DFT results

crystal, space group, functional, result
GaH₂P₃O₁₀·2H₂O, P2/c, HSE06+D3, unit cell volume (44 atoms) 452.8 Å³; volume per atom 10.29 Å³
La3Ce2NpN6, C2/m, r²SCAN, unit cell volume 409.4 Å³; number of formula units Z 2
ScYAlN₃, Imm2, GGA-PBEsol, unit cell volume (Z = 2) 137.3 Å³; volume per atom 11.45 Å³
WMoO₆, P2₁/c, r2SCAN+U, unit cell volume 894.1 Å³; number of formula units Z 8
Pt₂P, P4/mmm, MACE-MPA-0 (machine-learned potential), unit cell volume (Z = 1) 48.09 Å³
Nb3N2, P63/mmc, r2SCAN+rVV10, unit cell volume (10 atoms) 123.4 Å³
In₄AlP₂Sb₃, C2, r²SCAN, unit cell volume 479.8 Å³; number of formula units Z 2
BaCu2In, R-3m, optB88-vdW, "unit cell volume (hexagonal axes, Z = 3) 301.2 Å³; volume per atom 25.10 Å³"
lithium digermanate, Pmn2₁, r²SCAN, unit cell volume 186.5 Å³; number of atoms in the cell 18
BaSr₄Mg, P4/mmm, GGA-PBEsol, unit cell volume 286.6 Å³; number of formula units Z 1; volume per atom 47.76 Å³
B₃AlP₄, P4̄m2, PET-OMAD-S+D3(BJ) (machine-learned potential), unit cell volume (8 atoms) 105.0 Å³; volume per atom 13.13 Å³
Al₄PAs₃, Amm2, GGA-PBEsol, unit cell volume (16 atoms) 355.5 Å³
Cu2TiSe3, C2/m, HSEsol, unit cell volume 451.7 Å³; number of formula units Z 4
SrHfZn₆Ge₃, P6̄, GGA-PBEsol, unit cell volume (Z = 1) 192.2 Å³; volume per atom 17.47 Å³
CaAg₂GeTe₄, I4̄2m, HSE, unit cell volume 545.1 Å³; number of atoms in the cell 16
C2H14N2O6P2, P21/c, r2SCAN+rVV10, unit cell volume (52 atoms) 447.2 Å³